Compound, Symmetry, Theory, Result, experiment
BaMgPdSn2, No. 129, r²SCAN, distance to the convex hull 25 meV/atom; energy of cohesion 3.55 eV/atom; DOS at the Fermi level 0.42 per eV per atom; unrenormalized Sommerfeld coefficient γ_0 4.95 mJ/(mol K²); mass per unit volume 6.29 g/cc; ΔE_f with SOC -0.679 eV/atom, -
MgRhIrGe, No. 216, r²SCAN, distance to the convex hull 37 meV/atom; energy of cohesion 5.04 eV/atom; DOS at the Fermi level 0.38 per eV per atom; unrenormalized Sommerfeld coefficient γ_0 3.56 mJ/(mol K²); mass per unit volume 11.65 g/cc; ΔE_f with SOC -0.482 eV/atom, -
YMg3Zn8, P3m1, r²SCAN, distance to the convex hull 16 meV/atom; energy of cohesion 1.98 eV/atom; DOS at the Fermi level 0.32 per eV per atom; unrenormalized Sommerfeld coefficient γ_0 9.0 mJ/(mol K²); mass per unit volume 5.64 g/cc, -
La2MgPd3As4, No. 115, r²SCAN, distance to the convex hull 61 meV/atom; energy of cohesion 4.34 eV/atom; DOS at the Fermi level 0.38 per eV per atom; unrenormalized Sommerfeld coefficient γ_0 8.9 mJ/(mol K²); mass per unit volume 7.52 g/cc, -
La2NSe, R3m, r²SCAN, distance to the convex hull 65 meV/atom; energy of cohesion 5.63 eV/atom; DOS at the Fermi level 0.26 per eV per atom; unrenormalized Sommerfeld coefficient γ_0 2.44 mJ/(mol K²); mass per unit volume 6.60 g/cc, -
GeSb3, No. 166, r2SCAN+rVV10, distance to the convex hull 106 meV/atom; energy of cohesion 3.01 eV/atom; DOS at the Fermi level 0.35 per eV per atom; unrenormalized Sommerfeld coefficient γ_0 3.28 mJ/(mol K²); mass per unit volume 6.41 g/cc; ΔE_f with SOC 0.107 eV/atom, -
CaMgAu, P4/nmm, r²SCAN, distance to the convex hull 26 meV/atom; energy of cohesion 3.06 eV/atom; DOS at the Fermi level 0.55 per eV per atom; unrenormalized Sommerfeld coefficient γ_0 3.90 mJ/(mol K²); mass per unit volume 6.04 g/cc; ΔE_f with SOC -0.675 eV/atom, -
CsCd4Sb3, No. 123, r2SCAN+rVV10, distance to the convex hull 1 meV/atom; energy of cohesion 2.09 eV/atom; DOS at the Fermi level 0.07 per eV per atom; unrenormalized Sommerfeld coefficient γ_0 1.36 mJ/(mol K²); mass per unit volume 6.20 g/cc; ΔE_f with SOC -0.277 eV/atom, -
Y4As2PSe, No. 10, r²SCAN, distance to the convex hull 10 meV/atom; energy of cohesion 5.46 eV/atom; DOS at the Fermi level 0.20 per eV per atom; unrenormalized Sommerfeld coefficient γ_0 3.84 mJ/(mol K²); mass per unit volume 5.32 g/cc, -
ullmannite-type PdSbS, -, r²SCAN, distance to the convex hull 0.0 meV/atom; energy of cohesion 3.65 eV/atom; DOS at the Fermi level 0.35 per eV per atom; unrenormalized Sommerfeld coefficient γ_0 2.49 mJ/(mol K²); mass per unit volume 7.10 g/cc; ΔE_f with SOC -0.442 eV/atom, -
Zr2RhAl, No. 38, r²SCAN, distance to the convex hull 94 meV/atom; energy of cohesion 5.73 eV/atom; DOS at the Fermi level 0.70 per eV per atom; unrenormalized Sommerfeld coefficient γ_0 6.60 mJ/(mol K²); mass per unit volume 6.84 g/cc, -
Cu5FeS4, No. 6, r²SCAN, distance to the convex hull 61 meV/atom; energy of cohesion 3.88 eV/atom; DOS at the Fermi level 0.09 per eV per atom; unrenormalized Sommerfeld coefficient γ_0 2.1 mJ/(mol K²); mass per unit volume 5.26 g/cc, "Cu5FeS4 (bornite, Pbca): density = 5 g/cm³"
LaPdSi, No. 14, r²SCAN, distance to the convex hull 0.0 meV/atom; energy of cohesion 5.23 eV/atom; DOS at the Fermi level 0.39 per eV per atom; unrenormalized Sommerfeld coefficient γ_0 2.76 mJ/(mol K²); mass per unit volume 6.98 g/cc, -
Sc3Se2S2, No. 12, r²SCAN, distance to the convex hull 14 meV/atom; energy of cohesion 5.38 eV/atom; DOS at the Fermi level 0.35 per eV per atom; unrenormalized Sommerfeld coefficient γ_0 5.81 mJ/(mol K²); mass per unit volume 3.89 g/cc, -
CrRh6Ir2, No. 12, r²SCAN, distance to the convex hull 24 meV/atom; energy of cohesion 5.67 eV/atom; DOS at the Fermi level 1.07 per eV per atom; unrenormalized Sommerfeld coefficient γ_0 22.68 mJ/(mol K²); mass per unit volume 14.17 g/cc; ΔE_f with SOC -0.080 eV/atom, -
EuHfGe2O7, No. 5, r²SCAN, distance to the convex hull 23 meV/atom; energy of cohesion 5.95 eV/atom; DOS at the Fermi level 0.14 per eV per atom; unrenormalized Sommerfeld coefficient γ_0 3.5 mJ/(mol K²); mass per unit volume 6.45 g/cc; ΔE_f with SOC -2.656 eV/atom, -